Computed values

* NaICl<sub>2</sub> (C2/c), (001)-plane biaxial strain: +2%: PBEsol computed band gap 1.6 eV